Simulation summary

Task: estimate the PET-OMat-S (machine-learned potential) result for FePt2Ni (P4/mmm, No. 123) ((001) biaxial strain, ε = +0.5%).
Answer: lowest Γ-point phonon frequency excluding acoustic modes (imaginary reported as negative) 97.62 cm⁻¹

Task: estimate the DFT (PBEsol) result for Ga2BP3 (I-4m2, No. 119).
Answer: mean atomic volume 17.0 Å³ per atom

Task: estimate the DFT (PBEsol) result for TaTi2Mo3 (I4/mmm, No. 139).
Answer: elastic constant C33 281.7 GPa, elastic constant C44 26.73 GPa, ν (Hill average) 0.412, vL (polycrystal) 5.050 km/s, transverse elastic wave velocity in the polycrystal 1.956 km/s and elastic Debye temperature θD 263.9 K

Q: What does r²SCAN+rVV10 give for a self-localized hole in Ag2HgI4 (P-42m, No. 111) (remark: no self-trapped carrier was found)?
A: The self-trapping energy is 0.00 eV.

Task: estimate the DFT (r2SCAN) result for PbZrO3 (Pba2).
Answer: Vzz at the Pb nucleus -32.0 ×10²¹ V/m², asymmetry parameter η of the Pb EFG tensor 0.25, Vzz at the Zr nucleus 3.67 ×10²¹ V/m², asymmetry parameter η of the Zr EFG tensor 0.52, magnitude of the Zr quadrupole coupling constant 15.6 MHz and highest NQR transition frequency for Zr 4.47 MHz

Q: What does DFT (r2SCAN) give for BaNi3Au2 (P6/mmm, No. 191)?
A: The absolute local spin moment on Ni including SOC is 0.55 μB and the total ms (with SOC) is 1.45 μB per formula unit.

Task: estimate the DFT (r2SCAN) result for CaRhZn11 (C2/m, No. 12).
Answer: average Bader volume of Ca 13.6 Å³, average Bader volume of Rh 18.9 Å³ and average Bader volume of Zn 15.2 Å³

Task: estimate the HSE06+SOC result for Ba2Cu2ThS5 (C2/m, No. 12).
Answer: intrinsic carrier concentration at 900 K 2.9e+15 cm⁻³